First-principles data

compound; space group; functional; result
lithium magnesium phosphate; Pnma, No. 62; SevenNet-0 (machine-learned potential); "unit cell volume 290.8 Å³; number of formula units Z 4"
silver orthovanadate; I-42m, No. 121; r2SCAN; cell volume V (Z = 2) 242.7 Å³